Formula  Symmetry  System  Theory  Result
Ge5Si10C  P3m1  +2% biaxial strain in the (0001) plane  rMS-RPBEl  density of states within about 0.4 eV of the Fermi level 0.056 states/eV per atom
trigonal aluminum chromium nitride AlCr2N3  P-3m1  -  r2SCAN+rVV10  theoretical band gap 1.64 eV
triclinic C12H12CdCl2N2O2  P-1  -  r2SCAN+rVV10  electrons per atom (filled shells, N 2p) 3.7; band centre from the valence band top (filled shells, N 2p) -3.38 eV; electrons per atom (filled shells, H 1s) 0.7; band centre from the valence band top (filled shells, H 1s) -5.44 eV; electrons per atom (filled shells, Cd 4d) 10; band centre from the valence band top (filled shells, Cd 4d) -6.54 eV
rhombohedral magnesium sulfide MgS  R3m  interstitial H (H_i), growth conditions giving the lowest defect formation energy  r2SCAN with HSE06 band edges  formation energy with Fermi level at valence band top (charge +1) -0.20 eV; formation energy with Fermi level at valence band top (charge 0) 2.83 eV; formation energy with Fermi level at valence band top (charge -1) 4.69 eV